formula; symmetry; case; theory; highest power factor over relaxation time (300 K) [×10¹⁰ W/(m K² s)]; highest power factor over relaxation time (600 K) [×10¹⁰ W/(m K² s)]; highest power factor over relaxation time (900 K) [×10¹⁰ W/(m K² s)]
BiIn3S4; Cc; holes; HSE06 + SOC; 5.9; 9.6; 10